Formula  Space group  System  Theory  Result
Sr2CdAs2  Cmc21  -  DFT-HSE06  electronic part of the relative permittivity (εel) 8.60; real part of the refractive index 2.93; Δn 0.042; reflectivity below the band gap 0.242; electronic polarizability 24.4 Å³ per formula unit
SnCsSb  Pnma  (100)-oriented surface  DFT-r2SCAN  surface energy 0.14 J/m2
wurtz-stannite GaCd₂AgSe₄  -  -  r²SCAN and r²SCAN+rVV10  n (E ∥ a) 2.612; refractive index for polarisation parallel to the b-axis 2.611; refractive index for light polarized along the c axis 2.633
CoLa₂CaO₆  P1̄  -  DFT-HSE06  largest sphere-integrated Co moment magnitude 1.02 μB